Compound; Symmetry; System; Method; Remark; Heat of formation [eV atom⁻¹]; measured
HfZr2CN2; Immm; -; HSE; doubtful: it includes the strain energy of another functional's geometry; -1.62; -
AcMg₂N₄V; No. 31; -; r²SCAN; -; -1.23; -
K₂O₇PuTa₂; No. 139; -; r²SCAN; -; -2.92; -
Fe₆Ge₄Mg; No. 166; -; r²SCAN; -; -0.05; -
In₆IrO₁₂; No. 148; -; r²SCAN; -; -1.59; -
Pd₁₂VY₃; No. 123; -; r²SCAN; -; -0.72; -
B₄Ca₂CoRu₃; No. 115; -; r²SCAN; -; -0.38; -
Ga₄Ni₂RuSr; No. 166; -; r²SCAN; -; -0.41; -
C₅HfTa₂TiV; No. 6; -; GGA-PBEsol; -; -0.74; -
Al3B2P5; Imm2; -; MACE-MPA-0 (machine-learned potential); -; -0.32; -
O₂S₂SnSr₂; No. 12; -; WC; doubtful: it includes the strain energy of another functional's geometry; -1.98; -
Bi₃SSbTe₅; No. 160; -; PET-OMat-S+D3(BJ) (machine-learned potential); -; -0.22; -
Pt0.75Ni0.25Ge; Pnma; random alloy; r²SCAN; -; -0.41; -
Al₈NiPd₇; No. 8; -; GGA-PBEsol; -; -0.68; -
GePtZn; No. 216; -; r2SCAN+rVV10; -; -0.38; -
L12 Cu₃Pd; -; -; HSE; -; -0.15; -
Ag₈Cl₆Te; No. 148; -; r²SCAN; -; -0.51; -
CuF₆KRh; No. 74; -; r²SCAN; -; -2.11; -
F₄Li₂OV; No. 9; -; r2SCAN+U; -; -3.02; -
CoNiPt; No. 44; -; PET-OMat-S (machine-learned potential); -; -0.08; -
K₄MnNp₃S₈; No. 166; -; r2SCAN+rVV10; -; -1.76; -
AlMn₃; No. 123; -; DFT-LDA; doubtful: it includes the strain energy of another functional's geometry; -0.12; -
Sr2Pd4GaSi3; P-4m2; -; r²SCAN; -; -0.75; -
HNaSe; No. 166; -; r²SCAN; -; -0.71; HNaSe (phase not stated): formation enthalpy -27.8 kcal/mol (298 K)